Simulation summary

r²SCAN+rVV10 predicts that Lu2S3 (lutetium sesquisulfide) in R-3c has a conventional cell volume (hexagonal axes) of 702.6 Å³ and a number of formula units Z of 6.
SevenNet-l3i5 (machine-learned potential) gives Ta2BP in R-3m a conventional cell volume (hexagonal axes) of 169.8 Å³, a number of atoms in the cell of 12 and a volume per atom of 14.15 Å³.